KMo2S4 (space group P-1) / r2SCAN+rVV10 / crystal density: 3.96 g/cm^3 / cohesive energy per atom: 4.68 eV atom⁻¹